Calculated properties

ZnCdHg2I8 (I-42m) by PBE+D3(BJ) → unit cell volume 938.2 Å³, number of atoms in the cell 24
NbBrCl (F-43m) by r2SCAN → cell volume 1065 Å³, number of atoms in the cell 48
wurtz-stannite MgCu2SiS4 by PBEsol → unit cell volume (Z = 2) 292.9 Å³, volume per atom 18.31 Å³
orthorhombic CsPbCl3 (Pnma) by r2SCAN+rVV10 → unit-cell volume 691.4 Å³, number of formula units Z 4, volume per atom 34.57 Å³
MgPtPdAu (Pmmm) by HSE06 → unit cell volume (4 atoms) 63.28 Å³
ZrSnSe4 (P21/m) by rVV10 → cell volume (Z = 2) 322.3 Å³
InI (P63/mmc) by PET-OMAD-S (machine-learned potential) → unit cell volume (4 atoms) 198.1 Å³
In3AlN3Sb (Cm) by r2SCAN → unit cell volume 283.1 Å³, number of atoms in the cell 16
In2PAs (P3m1) by GFN1-xTB (tight binding) → conventional cell volume (4 atoms) 109.0 Å³
Pd4S (P-421c) by PBEsol → unit-cell volume (10 atoms) 144.3 Å³
ZnCdTe2 (P3m1) by PBE → unit cell volume (16 atoms) 525.8 Å³
K5PtAuO2 (P4/mmm) by PBEsol → unit-cell volume 252.1 Å³, number of atoms in the cell 9
Ca2Ni3CuGaSi (P3m1) by SOGGA → conventional cell volume 136.7 Å³, number of formula units Z 1
ZrTa2C3 (P21/m) by PBEsol → cell volume (12 atoms) 137.5 Å³
TaGe2 (Fddd) by PET-MAD-S 1.6 (machine-learned potential) → cell volume V (24 atoms) 382.7 Å³
Tl3AsSeS2 (Cm) by PBEsol → unit-cell volume 370.7 Å³, number of formula units Z 2
(CH4)(S8) (P4/n) by r2SCAN+rVV10 → unit cell volume (26 atoms) 488.5 Å³
TaRe2 (P-3m1) by AM05 → unit cell volume (3 atoms) 46.15 Å³
K2ClBr (R-3m) by PBE → volume of the conventional unit cell (hexagonal axes, 12 atoms) 419.8 Å³, volume per atom 34.99 Å³
CaTa2NbO8 (Cm) by MACE-MPA-0 (machine-learned potential) → unit cell volume (Z = 2) 357.0 Å³, volume per atom 14.87 Å³
Mg3ZrSc2Pd6 (Immm) by PET-OMAD-S (machine-learned potential) → volume of the unit cell (Z = 2) 399.9 Å³
ZrRuCoGa (F-43m) by WC → unit cell volume 229.5 Å³, number of formula units Z 4
Ag2P2Se7 (C2/m) by PBEsol → volume of the conventional unit cell (Z = 2) 549.7 Å³
CuHg2Te3 (Imm2) by r2SCAN+rVV10 → unit cell volume 368.9 Å³, number of atoms in the cell 12